DFT results

compound & functional & remark & φ$_{Bn}$ [eV] & φ$_{Bp}$ [eV] \\
\hline
tetragonal IrO$_{2}$(101)/orthorhombic Ag$_{2}$O$_{3}$(010) interface, lattice match 2 & r²SCAN+rVV10 with HSE06 band edges & this method failed a lab check: a barrier's change between two metals on one substrate & 0.479 & 1.22 \\
hexagonal NbN(10$\bar{1}$0)/trigonal CaMg$_{2}$As$_{2}$(0001) interface, lattice match 4 & r²SCAN+rVV10 with HSE06 band edges & this method failed a lab check: a barrier's change between two metals on one substrate & 1.79 & 0.0482 \\
hexagonal NiSb(10$\bar{1}$1)/tetragonal CuInTe$_{2}$(103) interface & r²SCAN+rVV10 with HSE06 band edges & this method failed a lab check: a barrier's change between two metals on one substrate & 0.36 & 0.47 \\
hexagonal V$_{2}$GaC(0001)/cubic Ge(111) interface & r²SCAN+rVV10 with HSE06 band edges & this method failed a lab check: a barrier's change between two metals on one substrate & 0.648 & 0.0227 \\
Zr on BP(110) & r²SCAN with HSE06 band edges & this method failed a lab check: a barrier's change between two contacts on one III–V crystal; this method failed a lab check: a barrier's change between two nitrides or other such compounds on Si or Ge & 1.05 & 0.898 \\
ScGe on 4H-SiC(000-1) & r²SCAN with HSE06 band edges & this method failed its lab check & 1.55 & 1.59 \\
cubic Cu(111)/tetragonal CdAs$_{2}$(100) interface & r²SCAN+rVV10 with HSE06 band edges & this method failed a lab check: a barrier's change between two metals on one substrate & 0.19 & 0.71 \\
P63/mmc Ta3AlC2(0001) on Pmc21 AlGaN2(010) [wurtzite (10-10)] & r²SCAN+rVV10 with HSE06 band edges & this method failed a lab check: a barrier's change between two metals on one substrate & 1.95 & 2.44 \\
Be on SiGe(001) & r²SCAN with HSE06 band edges & - & 0.773 & 0.261 \\